DFT results

Task: estimate the LAK result for SnCd3Te4 (I-42m).
Answer: unit-cell volume (Z = 2) 643.6 Å³ and volume per atom 40.22 Å³

Task: estimate the HSE06+D3 result for wurtzite InP.
Answer: volume of the unit cell (Z = 2) 99.08 Å³ and volume per atom 24.77 Å³

Task: estimate the LDA result for Zr4Ta3TiGe4 (I-42m).
Answer: unit-cell volume (24 atoms) 422.6 Å³ and volume per atom 17.61 Å³

Task: estimate the LAK result for GaAl3PSb3 (Cm).
Answer: unit cell volume 447.6 Å³, number of formula units Z 2 and volume per atom 27.98 Å³

Task: estimate the PBE result for Ca2Co12As7 (P-3).
Answer: unit-cell volume 283.9 Å³ and number of formula units Z 1

Task: estimate the MACE-MPA-0 (machine-learned potential) result for CrRh (Amm2).
Answer: unit cell volume 157.7 Å³, number of formula units Z 6 and volume per atom 13.14 Å³

Task: estimate the HSE06 result for RuCo2Al3 (P4/mmm).
Answer: unit cell volume 71.29 Å³ and number of atoms in the cell 6

Q: What does r2SCAN give for BaAu2SnTe4 (I222)?
A: The unit-cell volume is 570.1 Å³ and the number of formula units Z is 2.

Q: What does SevenNet-l3i5 (machine-learned potential) give for ZnCdS4 (P21/c)?
A: The unit cell volume is 238.8 Å³ and the number of formula units Z is 2.

Q: What does PBE give for Y2Al5BN8 (P3m1)?
A: The unit cell volume (16 atoms) is 189.6 Å³.

Q: What does PBE+U give for CrNbF6 (I4/mmm)?
A: The unit cell volume is 287.4 Å³ and the number of atoms in the cell is 16.

Q: What does r2SCAN give for Na2ZnAlF7 weberite?
A: The conventional cell volume (Z = 4) is 524.0 Å³.